Calculated properties

Calculations on Zn8Te7S [P-42m] with r2SCAN+rVV10 yield a unit cell volume of 430.2 Å³, a number of atoms in the cell of 16 and a volume per atom of 26.89 Å³.
Calculations on MoAg2 [Immm, No. 71] with EAM (force field) yield a unit cell volume of 103.8 Å³ and a number of atoms in the cell of 6.
With r2SCAN+rVV10, we obtain for Cs8HgTl4In6 [R3c, No. 161] a conventional cell volume (hexagonal axes, Z = 6) of 5116 Å³ and a volume per atom of 44.88 Å³.
With PBEsol, we obtain for Ce2Li3Ag [R-3m] a unit cell volume (hexagonal axes, Z = 3) of 371.7 Å³ and a volume per atom of 20.65 Å³.
Calculations on Ba2GaVO6 [Fm-3m, No. 225] with PBE+U yield a volume of the unit cell of 508.8 Å³ and a number of atoms in the cell of 40.
Calculations on CuZnSe2 [R3m, No. 160] with SevenNet-0 (machine-learned potential) yield a volume of the conventional unit cell (hexagonal axes) of 268.4 Å³ and a number of atoms in the cell of 12.
With PBE, we obtain for KAuS5 [Ibam] a unit cell volume of 1556 Å³ and a number of atoms in the cell of 56.
With r2SCAN, we obtain for EuRh(PO4)2 [C2/m, No. 12] a unit cell volume of 292.8 Å³ and a number of atoms in the cell of 24.
Calculations on GdRuPO [P4/nmm] with r2SCAN yield a volume of the conventional unit cell of 127.4 Å³, a number of atoms in the cell of 8 and a volume per atom of 15.93 Å³.
With MACE-MPA-0 (machine-learned potential), we obtain for Mg4Pb [P-3m1, No. 164] a unit cell volume (5 atoms) of 123.8 Å³.
With SevenNet-l3i5 (machine-learned potential), we obtain for Li2CdGeSe2Te2 [C2, No. 5] a unit-cell volume (16 atoms) of 455.5 Å³.
Calculations on Al [Pm-3n, No. 223] with r2SCAN yield a unit cell volume (8 atoms) of 130.9 Å³ and a volume per atom of 16.36 Å³.
Calculations on Ta6Ru5Rh [C2/m, No. 12] with PET-OMAD-S (machine-learned potential) yield a volume of the unit cell (24 atoms) of 371.7 Å³.
Calculations on Cs3Sn2Br7 [I4/mmm, No. 139] with HSEsol yield a volume of the unit cell of 969.6 Å³, a number of formula units Z of 2 and a volume per atom of 40.40 Å³.
With r2SCAN, we obtain for YP3O9 [C2221, No. 20] a volume of the conventional unit cell (Z = 4) of 658.3 Å³.
With LDA, we obtain for CuHg2AlS4 [I-4] a unit cell volume (16 atoms) of 333.0 Å³ and a volume per atom of 20.81 Å³.
Calculations on In3Bi3Te5Se [Cm, No. 8] with HSE06 yield a cell volume V of 824.3 Å³ and a number of atoms in the cell of 24.
Calculations on Ta4Cr3WN4 [I4mm, No. 107] with MACE-MPA-0 (machine-learned potential) yield a conventional cell volume (24 atoms) of 273.9 Å³.
Calculations on ZnCrN2 [Pna21, No. 33] with r2SCAN yield a volume of the unit cell (Z = 4) of 180.0 Å³.
Calculations on Mg4Cd4Zn7GeSe16 [P-4] with HSEsol yield a unit cell volume of 801.0 Å³ and a number of atoms in the cell of 32.
With BEEF-vdW, we obtain for ScNb2Si [P4/mmm, No. 123] a cell volume V (Z = 1) of 69.98 Å³.
With AM05, we obtain for cubic ReO3 a cell volume V (4 atoms) of 52.55 Å³.
Calculations on K2RhOs3O12 [R-3m, No. 166] with r2SCAN yield a cell volume V (hexagonal axes, 54 atoms) of 767.9 Å³ and a volume per atom of 14.22 Å³.
With PBEsol, we obtain for Au3SnBi2 [Fmmm, No. 69] a volume of the conventional unit cell (Z = 4) of 579.4 Å³.